DFT results

BeCdTe₂ (space group Pmc2₁)
functional: r2SCAN+rVV10 and r2SCAN
square of the largest thickness-shear coupling factor k: 0.2 %
maximum effective transverse piezoelectric stress constant of a clamped thin film: 0.06 C/m2
energy-harvesting figure of merit FOM_max: 0.04 GPa

NiGaCr4S8 (space group F-43m)
functional: r2SCAN and PBEsol+U
square of the largest thickness-shear coupling factor k: 0.0 %
maximum effective transverse piezoelectric stress constant of a clamped thin film: 0.04 C/m2
energy-harvesting figure of merit FOM_max: 0.01 GPa

LaAsS3 (space group Pna21)
functional: r2SCAN meta-GGA
square of the largest thickness-shear coupling factor k: 6.2 %
maximum effective transverse piezoelectric stress constant of a clamped thin film: 0.48 C/m2
energy-harvesting figure of merit FOM_max: 1.3 GPa

Ca₂Rb₂Si₃O₉ (space group Pc)
functional: r2SCAN meta-GGA
square of the largest thickness-shear coupling factor k: 4.0 %
maximum effective transverse piezoelectric stress constant of a clamped thin film: 0.40 C/m2
energy-harvesting figure of merit FOM_max: 2.6 GPa